Simulation summary

Compound  Symmetry  Method  Result
BaHgS2  Pmc21  LDA  unit cell volume 418.1 Å³; number of atoms in the cell 16; volume per atom 26.13 Å³
Ag2MgSiSe3S  #7  r2SCAN  unit cell volume (16 atoms) 388.3 Å³